Q: What does r2SCAN+U give for Ag3CuF6 (P-1)?
A: The energy above the ground-state hull is 23 meV per atom and the ρ is 6.26 g/cc.

Task: estimate the r2SCAN+rVV10 result for NpRb5S6 (C2/m).
Answer: energy separation between the two highest valence bands 0.01 eV

Q: What does DFT-PBEsol give for Fe5Si (P-3m1)?
A: The current-weighted average electron MFP ⟨ℓ⟩ at 300 K is 11 nm and the current spin polarization (majority spin positive) is 53 %.

Task: estimate the r2SCAN+rVV10 result for CaKPS4 (P21/m).
Answer: energy above the ground-state hull 0.0 meV per atom, atomisation energy per atom 4.05 eV/atom and ρ 2.33 g/cc

Q: What does r2SCAN+U give for MnMgF5 (P-1)?
A: The bulk modulus divided by modulus of rigidity is 1.60, the longitudinal sound velocity is 5.81 km/s, the shear wave velocity is 3.39 km/s, the Debye-averaged speed of sound is 3.76 km/s, the θ_Debye is 483 K and the κ_L,min is 1.3 W m-1 K-1.

Task: estimate the DFT-r2SCAN result for CaGaO4B (Ccc2).
Answer: strongest IR peak position 1236 cm-1, integrated intensity of the strongest infrared absorption band 1094 km/mol, ΣI_IR 4680 km/mol and largest ω_LO among the polar modes 1369 cm-1

Task: estimate the DFT-r2SCAN result for MnLuSi2 (C2/m).
Answer: shear modulus 62 GPa and elastic modulus (E) 154 GPa

Task: estimate the r2SCAN shifted to the HSE06 gap result for Ag5Na3Cl8 (R-3m).
Answer: photon energy at which the direct absorption coefficient reaches 1 μm⁻¹ 4.82 eV, calculated energy difference ΔE (absorption onset minus band gap) 1.80 eV, photon energy at which the direct absorption coefficient reaches 10 μm⁻¹ 5.10 eV, direct absorption coefficient at 589 nm 0.00 per μm and ideal PCE at 0.5 μm absorber thickness (direct transitions only) 0.0 %

Q: What does r2SCAN+rVV10 give for C18H18Cl2N2O2 (P-1)?
A: The bulk modulus B is 12 GPa.

Q: What does DFT-r2SCAN give for AuGe2SiP4 (Fmm2)?
A: The worst-axis ρ_0λ is 124 ×10⁻¹⁶ Ω m².

Task: estimate the DFT-r2SCAN result for Rh5Co4 (I4/mmm).
Answer: width of the hyperbolic region 0.00 eV and interband ε_2 averaged over 800–2500 nm 71

Q: What does r2SCAN+rVV10 with HSE06 band edges give for the monoclinic ZrO2(11-1)/K2PdCl6(100) interface?
A: The VBO (film relative to the substrate) is 0.82 eV and the CBO (film relative to the substrate) is 3.88 eV.

Task: estimate the r2SCAN with spin–orbit coupling result for hole carriers in AlAg2BS4 (I-4).
Answer: maximum power factor per unit relaxation time (PF/τ) at 300 K 19 ×10¹⁰ W/(m K² s), maximum power factor per unit relaxation time (PF/τ) at 600 K 44 ×10¹⁰ W/(m K² s) and maximum power factor per unit relaxation time (PF/τ) at 900 K 53 ×10¹⁰ W/(m K² s)

Task: estimate the r2SCAN+rVV10 result for InSeO3F (P21/m).
Answer: atomic volume 14.8 Å³ per atom

Task: estimate the r2SCAN+rVV10 result for C10H8CdN2O2S2 (P21/c).
Answer: square root of the per-axis mean-square displacement (MSD) of N at 298 K 0.129 Å, square root of the per-axis mean-square displacement (MSD) of H at 298 K 0.209 Å, square root of the per-axis mean-square displacement (MSD) of Cd at 298 K 0.143 Å, square root of the per-axis mean-square displacement (MSD) of C at 298 K 0.146 Å, square root of the per-axis mean-square displacement (MSD) of O at 298 K 0.142 Å and square root of the per-axis mean-square displacement (MSD) of S at 298 K 0.145 Å

Task: estimate the HSE06 with spin-orbit coupling where it matters, at 300 K result for InAuZr (F-43m).
Answer: HSE06 electron DOS mass 1.05 mₑ